Crystal  Symmetry  Theory  Result
trigonal ordered Sc$_{0.5}$In$_{0.5}$N  P3m1  DFT-PBEsol  frequency of the lowest Γ-point optical mode (negative values denote imaginary frequencies) 121.8 cm-1; average high-frequency dielectric constant 6.910; isotropic average of the lattice thermal conductivity tensor at room temperature 57.78 W/mK; basal-plane (⊥ c) lattice thermal conductivity at room temperature 66.36 W/mK; c-axis lattice thermal conductivity at room temperature 40.64 W/mK; mean κ$_{lat}$ of the monoisotopic crystal at room temperature 58.05 W/mK
K26Si6O25  P3  DFT-r2SCAN  magnetic moment per atom 0.0 μB per atom